Calculated properties

Within rev-vdW-DF2, rhombohedral ZnCTe2 [R3m, rhombohedral] is found to have a unit cell volume (hexagonal axes) of 264.7 Å³ and a number of atoms in the cell of 12.